Formula, Space group, Method, Distance to the next valence band [eV]
SrAs4, P41212, r2SCAN+rVV10, 0.00
Li4ZnBr6, Cc, r2SCAN+rVV10, 0.00
RbOH, P21/m, r2SCAN, 0.06
Li2TlSbBr6, R-3, r2SCAN+rVV10, 1.32